DFT results

formula	space group	functional	remark	result
Ag2MgSnSe4	I-4, No. 82	HSE06+SOC	-	Seebeck coefficient at zero doping and 900 K with 1/τ(E) ∝ DOS(E) -710 μV K⁻¹
BeSnAsP	Cc, No. 9	r2SCAN+SOC	The undoped crystal's own electrons and holes change the coefficient by 10 μV/K or more up to 10¹⁸ per cm³ at 900 K, and the second set's often at heavier doping and lower temperature too. Those values hang on the gap, and on giving electrons and holes the same relaxation time. r2SCAN usually makes a gap too narrow. HSE06 gives these bands a gap of 1.34 eV	Seebeck coefficient at zero doping and 600 K with 1/τ(E) ∝ DOS(E) 283 μV K⁻¹; Seebeck coefficient at zero doping and 900 K with 1/τ(E) ∝ DOS(E) 138 μV K⁻¹
SrIn2	P63/mmc, No. 194	r2SCAN+SOC	The undoped crystal's own electrons and holes change the coefficient by 10 μV/K or more up to 10²⁰ per cm³ at 300 K, up to 10²⁰ at 600 K and up to 10²⁰ at 900 K, and the second set's often at heavier doping and lower temperature too. Those values, of which some even have their sign reversed, hang on the overlap, and on giving electrons and holes the same relaxation time. r2SCAN can close a real gap. HSE06 gives these bands no gap	Seebeck coefficient at zero doping and 300 K with 1/τ(E) ∝ DOS(E) 2 μV K⁻¹
Cu2ZnSiSe2S2	C2	r2SCAN+SOC	-	Seebeck coefficient at zero doping and 900 K with 1/τ(E) ∝ DOS(E) -664 μV K⁻¹
Cd2P3I	C2/c, No. 15	r2SCAN+SOC	-	Seebeck coefficient at zero doping and 900 K with 1/τ(E) ∝ DOS(E) -739 μV K⁻¹
Sc2Ir5SiB2	P4/mbm, No. 127	r2SCAN+SOC	The undoped crystal's own electrons and holes change the coefficient by 10 μV/K or more up to 10²¹ per cm³ at 300 K, up to 10²¹ at 600 K and up to 10²¹ at 900 K, and the second set's often at heavier doping and lower temperature too. Those values, of which some even have their sign reversed, hang on the overlap, and on giving electrons and holes the same relaxation time. r2SCAN can close a real gap. HSE06 gives these bands no gap	Seebeck coefficient at zero doping and 300 K with 1/τ(E) ∝ DOS(E) -25 μV K⁻¹; Seebeck coefficient at zero doping and 600 K with 1/τ(E) ∝ DOS(E) -45 μV K⁻¹; Seebeck coefficient at zero doping and 900 K with 1/τ(E) ∝ DOS(E) -58 μV K⁻¹
MgGeSe2	P-3m1, No. 164	r2SCAN+SOC	The undoped crystal's own electrons and holes change the coefficient by 10 μV/K or more up to 10¹⁸ per cm³ at 900 K, and the second set's often at heavier doping and lower temperature too. Those values hang on the gap, and on giving electrons and holes the same relaxation time. r2SCAN usually makes a gap too narrow. HSE06 gives these bands a gap of 1.33 eV	Seebeck coefficient at zero doping and 600 K with 1/τ(E) ∝ DOS(E) -893 μV K⁻¹; Seebeck coefficient at zero doping and 900 K with 1/τ(E) ∝ DOS(E) -567 μV K⁻¹
Ba2TeSe2	I4/mmm, No. 139	r2SCAN+SOC	-	Seebeck coefficient at zero doping and 900 K with 1/τ(E) ∝ DOS(E) -543 μV K⁻¹
ThOS	P4/nmm	r2SCAN+SOC	-	Seebeck coefficient at zero doping and 900 K with 1/τ(E) ∝ DOS(E) -590 μV K⁻¹
YPtSb	F-43m	HSE06+SOC	-	Seebeck coefficient at zero doping and 300 K with 1/τ(E) ∝ DOS(E) -443 μV K⁻¹; Seebeck coefficient at zero doping and 600 K with 1/τ(E) ∝ DOS(E) 250 μV K⁻¹; Seebeck coefficient at zero doping and 900 K with 1/τ(E) ∝ DOS(E) 260 μV K⁻¹
Ge8Te7Se	R3m	HSE06+SOC	-	Seebeck coefficient at zero doping and 300 K with 1/τ(E) ∝ DOS(E) -635 μV K⁻¹; Seebeck coefficient at zero doping and 600 K with 1/τ(E) ∝ DOS(E) -270 μV K⁻¹; Seebeck coefficient at zero doping and 900 K with 1/τ(E) ∝ DOS(E) -125 μV K⁻¹
Sb2S3	R-3m, No. 166	r2SCAN+SOC	The undoped crystal's own electrons and holes change the coefficient by 10 μV/K or more up to 10¹⁸ per cm³ at 600 K and up to 10¹⁹ at 900 K, and the second set's often at heavier doping and lower temperature too. Those values hang on the gap, and on giving electrons and holes the same relaxation time. r2SCAN usually makes a gap too narrow. HSE06 gives these bands a gap of 0.70 eV	Seebeck coefficient at zero doping and 300 K with 1/τ(E) ∝ DOS(E) -675 μV K⁻¹; Seebeck coefficient at zero doping and 600 K with 1/τ(E) ∝ DOS(E) -383 μV K⁻¹; Seebeck coefficient at zero doping and 900 K with 1/τ(E) ∝ DOS(E) -275 μV K⁻¹
PbS2	I4/mcm, No. 140	r2SCAN+SOC	The undoped crystal's own electrons and holes change the coefficient by 10 μV/K or more up to 10¹⁸ per cm³ at 300 K, up to 10¹⁹ at 600 K and up to 10¹⁹ at 900 K, and the second set's often at heavier doping and lower temperature too. Those values, of which some even have their sign reversed, hang on the gap, and on giving electrons and holes the same relaxation time. r2SCAN usually makes a gap too narrow. HSE06 gives these bands a gap of 0.25 eV	Seebeck coefficient at zero doping and 300 K with 1/τ(E) ∝ DOS(E) 94 μV K⁻¹; Seebeck coefficient at zero doping and 600 K with 1/τ(E) ∝ DOS(E) 75 μV K⁻¹; Seebeck coefficient at zero doping and 900 K with 1/τ(E) ∝ DOS(E) 59 μV K⁻¹
NbRhGe	Pnma, No. 62	r2SCAN+SOC	The undoped crystal's own electrons and holes change the coefficient by 10 μV/K or more up to 10²¹ per cm³ at 300 K, up to 10²¹ at 600 K and up to 10²¹ at 900 K, and the second set's often at heavier doping and lower temperature too. Those values hang on the overlap, and on giving electrons and holes the same relaxation time. HSE06 gives these bands no gap	Seebeck coefficient at zero doping and 300 K with 1/τ(E) ∝ DOS(E) -7 μV K⁻¹; Seebeck coefficient at zero doping and 600 K with 1/τ(E) ∝ DOS(E) -16 μV K⁻¹; Seebeck coefficient at zero doping and 900 K with 1/τ(E) ∝ DOS(E) -13 μV K⁻¹
ScSe2	C2/m	r2SCAN+SOC	The undoped crystal's own electrons and holes change the coefficient by 10 μV/K or more up to 10¹⁸ per cm³ at 900 K, and the second set's often at heavier doping and lower temperature too. Those values hang on the gap, and on giving electrons and holes the same relaxation time. r2SCAN usually makes a gap too narrow. HSE06 gives these bands a gap of 1.90 eV	Seebeck coefficient at zero doping and 900 K with 1/τ(E) ∝ DOS(E) -478 μV K⁻¹
wurtzite-stannite Cu2ZnSiSe4	-	r2SCAN+SOC	The undoped crystal's own electrons and holes change the coefficient by 10 μV/K or more up to 10¹⁸ per cm³ at 900 K, and the second set's often at heavier doping and lower temperature too. Those values hang on the gap, and on giving electrons and holes the same relaxation time. r2SCAN usually makes a gap too narrow. HSE06 gives these bands a gap of 1.64 eV	Seebeck coefficient at zero doping and 600 K with 1/τ(E) ∝ DOS(E) -759 μV K⁻¹; Seebeck coefficient at zero doping and 900 K with 1/τ(E) ∝ DOS(E) -503 μV K⁻¹